| Compound | Space group | System | Method | Electronic DOS in a window of about ±0.4 eV centered on the Fermi energy [states/eV per atom] |
|---|---|---|---|---|
| Ta2OsIr2NiZn2 | C222 | P-4m2 site ordering | PBEsol | 0.450 |
| ordered Ti4Si0.5Ge0.5C2S | Imm2 | pressure: 16 GPa | TPSS | 0.320 |
| PdCu6 | R-3m | substitutional Pt on the Cu site (PtCu) (site 3 of 3), 1 in every 24 substituted | HSE06 | 0.234 |
| rock-salt HfC | Fm-3m | F substituting for C, 6.25% F | HSE12s | 0.152 |
| Pt4AgTe8 | I-4m2 | substitutional Cl on the Te site (ClTe) (4-fold site), 1 in every 16 substituted | OFR2 | 0.384 |
| Sc2GeTe | P63/mmc | - | PBEsol | 0.307 |
| Sc2Zn2Sn | P4/mbm | neutral Sn vacancy, 30-atom cell | HSE12s | 0.427 |
| Ca2Pt3AuGe4 | P-4m2 | neutral Ge vacancy (site 2 of 3), 30-atom cell | HSEsol | 0.342 |